Calculated properties

| crystal | symmetry | theory | mean distance from K to its 8 nearest neighbours [Å] |
|---|---|---|---|
| K5RbAu4BrCl | Imm2 | r²SCAN | 3.409 |